Calculated properties

crystal	space group	case	functional	result
Rb<sub>3</sub>BAs<sub>2</sub>	No. 15	+5.4% shear strain between [001] and [010]	r2SCAN	mean distance to the nearest neighbour 2.601 Å; shortest distance from B to its first shell of neighbours 1.869 Å; longest distance from B to its first shell of neighbours 1.870 Å
Cu<sub>3</sub>Si<sub>2</sub>	No. 166	+1.12% shear strain between [0001] and [1-100]	r2SCAN	mean distance to the nearest neighbour 2.462 Å; shortest distance from Cu to its first shell of neighbours 2.451 Å; longest distance from Cu to its first shell of neighbours 2.681 Å